Simulation summary

AgRbBr2 (P4/nmm); DFT (PBEsol) (remark: doubtful); hole mass (harmonic mean over directions): 0.965 m_e
YLiOS (P4/nmm); DFT (r2SCAN) (remark: doubtful); hole mass (harmonic mean over directions): 0.717 m_e
CdSrSCl2 (P2/m); rVV10; hole mass (harmonic mean over directions): 0.677 m_e; shear modulus (Hill average): 12.03 GPa; Young's modulus (Hill average): 31.56 GPa; Poisson's ratio (Hill average): 0.312
ordered Mg0.2Cd0.8Se0.8S0.2 (P1); DFT (PBEsol); hole mass (harmonic mean over directions): 0.275 m_e; shear modulus (Hill average): 15.68 GPa; Young's modulus (Hill average): 42.80 GPa; highest zone-centre vibration of the computed cell: 324.4 cm⁻¹; energy of mixing from MgCd4S5 and MgCd4Se5 in the I-4 structure: 0.659 meV/atom; Poisson's ratio (Hill average): 0.364
Mg3LiRbO4 (Cm); DFT (PBEsol) (remark: doubtful); hole mass (harmonic mean over directions): 1.644 m_e
Mg3ZnSe2Te2 (C2); PBEsol+D3(BJ); hole mass (harmonic mean over directions): 0.444 m_e
Sc2NiS4 (C2/m); r²SCAN+rVV10 (remark: not the ground state); hole mass (harmonic mean over directions): 0.948 m_e; shear modulus (Hill average): 28.56 GPa; Young's modulus (Hill average): 71.57 GPa; highest zone-centre vibration of the computed cell: 381.4 cm⁻¹; largest spin moment on one atom: 1.459 μB; Poisson's ratio (Hill average): 0.253
Be4CdS3Te2 (Imm2), [001]–[100] shear strain: +1.12%; DFT (PBEsol); hole mass (harmonic mean over directions): 0.433 m_e; energy relative to the unstrained cell: 0.352 meV/atom; shear stress: 0.530 GPa
InHgBr4 (P-1), at the lattice parameters of HgGaBr4; r²SCAN+D3(BJ); hole mass (harmonic mean over directions): 1.145 m_e
Tl2NbO3F (I4mm), -1% uniaxial strain along [100]; DFT (r2SCAN) (remark: doubtful); hole mass (harmonic mean over directions): 1.673 m_e
ordered Cd0.6Mg0.4S0.8Te0.2 (R3m); TM; hole mass (harmonic mean over directions): 0.483 m_e
Al5Sb3Se3 (Pmm2), +2.4% uniaxial strain along [010]; r²SCAN+D4; hole mass (harmonic mean over directions): 0.286 m_e
Zn2HgSSe2 (I-4m2); DFT (PBEsol); hole mass (harmonic mean over directions): 0.130 m_e; shear modulus (Hill average): 23.26 GPa; Young's modulus (Hill average): 62.28 GPa; elastic constant C11: 101.5 GPa; elastic constant C12: 35.11 GPa
Mg3Be2Se2Te3 (R3m); r²SCAN+rVV10; hole mass (harmonic mean over directions): 0.487 m_e
ordered Zn0.5Hg0.5GeO3 (R3); mBJ; hole mass (harmonic mean over directions): 1.847 m_e
Cd5Mg2Te7 (Imm2); DFT (PBEsol); hole mass (harmonic mean over directions): 0.261 m_e; shear modulus (Hill average): 13.27 GPa; Young's modulus (Hill average): 35.82 GPa; Poisson's ratio (Hill average): 0.349; longitudinal speed of sound in a polycrystal: 3.303 km/s; transverse speed of sound in a polycrystal: 1.589 km/s
Ga2AlBAs4 (R3m); r²SCAN+D4; hole mass (harmonic mean over directions): 0.151 m_e
double perovskite RuLa2LiO6, +2% axial strain in the [100] direction; DFT (PBEsol) (remark: doubtful: the gap is so narrow that the bands may be inverted); hole mass (harmonic mean over directions): 2.206 m_e
C10H10O4S2 (P-1); rVV10; hole mass (harmonic mean over directions): 1.522 m_e
ordered YSc0.5In0.5N2 (Cmmm); DFT (r2SCAN); hole mass (harmonic mean over directions): 0.420 m_e
In2Al2BaO7 (P63/m), at 4.5 GPa; DFT (PBEsol) (remark: doubtful); hole mass (harmonic mean over directions): 2.495 m_e
ordered Mg0.5Cd0.5SnO3 (Pm); DFT (PBEsol) (remark: doubtful); hole mass (harmonic mean over directions): 1.647 m_e
In2YCsBr5Cl (P1); HISS; hole mass (harmonic mean over directions): 1.080 m_e; highest zone-centre vibration of the computed cell: 237.4 cm⁻¹; energy of mixing from CsYIn2Cl6 and CsYIn2Br6 in the R3 structure: -1.253 meV/atom
Sn2ZrBaO6 (P4mm); OFR2; hole mass (harmonic mean over directions): 1.894 m_e
ordered Cd0.4Zn0.6Se (I-4m2), biaxially strained by +3.6% in the (001) plane, cell otherwise fixed; DFT (r2SCAN); hole mass (harmonic mean over directions): 0.259 m_e; energy relative to the unstrained cell: 23.51 meV/atom; mean in-plane stress, positive in tension: 3.866 GPa
Ag6SbPS6 (R3); rSCAN; hole mass (harmonic mean over directions): 0.575 m_e
InGaAl3P5 (R3m); r²SCAN+rVV10; hole mass (harmonic mean over directions): 0.359 m_e
Al2B3P4As (R3m); DFT (PBEsol) (remark: doubtful: the gap is so narrow that the bands may be inverted); hole mass (harmonic mean over directions): 0.398 m_e
SnAs4Se7 (P-3m1); r²SCAN+rVV10; hole mass (harmonic mean over directions): 0.313 m_e
CF4 (Cmc21); optB88-vdW (remark: doubtful); hole mass (harmonic mean over directions): 4.707 m_e
Cs2H6GeO6 (R-3); DFT (PBEsol) (remark: doubtful); hole mass (harmonic mean over directions): 5.184 m_e
ordered Zn0.5Hg0.5Se (P21/m); DFT (LDA); hole mass (harmonic mean over directions): 0.107 m_e; shear modulus (Hill average): 11.15 GPa; Young's modulus (Hill average): 29.36 GPa; Poisson's ratio (Hill average): 0.316